Simulation summary

## calcium aluminum pentahydride (space group P21/c), at a temperature of 600 K
r²SCAN results
lattice heat conductivity: 2.8 W/m-K
κ_lat without phonon-isotope scattering: 2.8 W/m-K
lattice thermal conductivity at a grain size of 100 nm: 2.5 W/m-K
lattice thermal diffusivity: 0.94 mm²/s
constant-volume heat capacity: 2.96 MJ/(m³ K)
Cv-weighted anharmonic phonon linewidth as % of frequency: 6.4

## La2SnS5 (space group Pbam), at a temperature of 300 K
r²SCAN results
lattice heat conductivity: 2.2 W/m-K
κ_lat without phonon-isotope scattering: 2.2 W/m-K
lattice thermal conductivity at a grain size of 100 nm: 1.8 W/m-K
lattice thermal diffusivity: 1.3 mm²/s
constant-volume heat capacity: 1.69 MJ/(m³ K)
Cv-weighted anharmonic phonon linewidth as % of frequency: 2.4

## MoSI (space group F-43m), at a temperature of 600 K
r²SCAN results
lattice heat conductivity: 2.1 W/m-K
κ_lat without phonon-isotope scattering: 2.1 W/m-K
lattice thermal conductivity at a grain size of 100 nm: 1.6 W/m-K
lattice thermal diffusivity: 1.3 mm²/s
constant-volume heat capacity: 1.68 MJ/(m³ K)
Cv-weighted anharmonic phonon linewidth as % of frequency: 1.6

## Sr2TiIrO6 (space group C2/m), at 300 K
r²SCAN results
remark: metallic, and in good metals electrons carry most of the heat; the lattice part leaves out scattering by electrons, so may be too high
lattice contribution to the thermal conductivity parallel to a: 4.3 W/m-K
lattice thermal conductivity along [010]: 4.6 W/m-K
κph ∥ c: 4.6 W/m-K

## Ba4PdP2 (space group I-42d), at 600 K
r2SCAN+rVV10 results
lattice heat conductivity: 0.70 W/m-K
κ_lat without phonon-isotope scattering: 0.70 W/m-K
lattice thermal conductivity at a grain size of 100 nm: 0.61 W/m-K
lattice thermal diffusivity: 0.56 mm²/s
constant-volume heat capacity: 1.26 MJ/(m³ K)
Cv-weighted anharmonic phonon linewidth as % of frequency: 5.7

## Ag2Zn2TeO6 (space group C2/m), at a temperature of 300 K
r²SCAN results
lattice contribution to the thermal conductivity parallel to a: 4.3 W/m-K
lattice thermal conductivity along [010]: 4.3 W/m-K
κph ∥ c: 7.7 W/m-K

## As2Te5 (space group C2/m), at a temperature of 600 K
r2SCAN+rVV10 results
remark: metallic, and in good metals electrons carry most of the heat; the lattice part leaves out scattering by electrons, so may be too high
lattice contribution to the thermal conductivity parallel to a: 0.41 W/m-K
lattice thermal conductivity along [010]: 1.4 W/m-K
κph ∥ c: 0.40 W/m-K

## Cs2SnAs2O6 (space group P-3m1), at a temperature of 600 K
r²SCAN results
lattice heat conductivity: 1.3 W/m-K
κ_lat without phonon-isotope scattering: 1.3 W/m-K
lattice thermal conductivity at a grain size of 100 nm: 1.2 W/m-K
lattice thermal diffusivity: 0.61 mm²/s
constant-volume heat capacity: 2.12 MJ/(m³ K)
Cv-weighted anharmonic phonon linewidth as % of frequency: 5.4

## FePdSbO6 (space group P-31c), at a temperature of 300 K
r2SCAN+U results
lattice contribution to the thermal conductivity parallel to a: 14 W/m-K
lattice thermal conductivity along [010]: 14 W/m-K
κph ∥ c: 10 W/m-K